Simulation summary

1. AlGaZnTe4 (space group I-4): DFT-r2SCAN powder SHG coefficient 55.9 pm/V, largest nonlinear optical coefficient d with fundamental and second harmonic polarised in the same direction 76.4 pm/V, Miller's delta 0.153 pm/V